Simulation summary

1. Mg7 Sn1 (space group No. 187): r2SCAN meta-GGA width of the energy range where the principal components of Re ε differ in sign 0.00 eV, ⟨ε2^inter⟩ (800–2500 nm) 75
2. TaRuO4 (space group I41md): MACE-MPA-0 (machine-learned potential) lowest q = 0 optical phonon frequency ν_opt (minus sign if imaginary) 110.9 cm⁻¹
3. YAlB4 (space group Pbam): r2SCAN meta-GGA mean atoms-in-molecules (AIM) basin volume for Y 12.9 Å3, mean atoms-in-molecules (AIM) basin volume for Al 4.9 Å3, mean atoms-in-molecules (AIM) basin volume for B 10.9 Å3
4. Co1 Fe1 Si2 (space group No. 4): r2SCAN meta-GGA formation energy per atom -0.40 eV per atom
5. MnPd8Te2 (space group C2/m): r2SCAN meta-GGA abs(m_spin) on Mn (SOC) 4.26 μ_B
6. GaAs(110) (F-43m) covered by LaVO4(010) (P21/c): r²SCAN+rVV10 with HSE06 band edges VBO (LaVO4 relative to GaAs) -4.13 eV, CBO (LaVO4 relative to GaAs) -0.319 eV
7. In2 Pd3 Zn1 (space group No. 123): r2SCAN meta-GGA ρ × λ (worst axis) 11.6 ×10⁻¹⁶ Ω m²
8. TlTmSe2 (space group R-3m), electrons: r²SCAN + SOC S (900 K, doping 1e+18 cm⁻³) -736 μV K⁻¹, S (900 K, doping 1e+19 cm⁻³) -546 μV K⁻¹, S (900 K, doping 1e+20 cm⁻³) -349 μV K⁻¹, S (900 K, doping 1e+21 cm⁻³) -166 μV K⁻¹
9. PdCu5Ge2 (space group Pbam): r2SCAN meta-GGA density of states at the Fermi level 0.33 per eV per atom
10. La12Co5In (space group Immm): r2SCAN meta-GGA 5s-projected electron count per In site in the occupied bands 1.2, occupied In 5s band center relative to the Fermi level -5.39 eV, 5p-projected electron count per In site in the occupied bands 2.2, occupied In 5p band center relative to the Fermi level -1.26 eV
11. Ga2 S1 Se1 Te1 (space group No. 9), at 300 K: r²SCAN+rVV10 phononic part of the thermal conductivity 2.6 W/m·K, isotopically pure κph 2.7 W/m·K, phonon thermal conductivity for a grain size of 100 nm 1.6 W/m·K, thermal diffusivity α (lattice only) 1.8 mm²/s, CV per unit volume 1.46 MJ/(m³ K), anharmonic linewidth/frequency (heat-capacity-weighted, %) 1.6
12. Mg1 N2 O6 (space group No. 29): r2SCAN meta-GGA convex hull distance ΔE_hull 7 meV/atom, cohesion energy 4.08 eV per atom, calculated density 2.36 g/cm3; vs experiment: Mg1 N2 O6 (cubic, Pa-3): density 2.3 g/cm³ (298 K)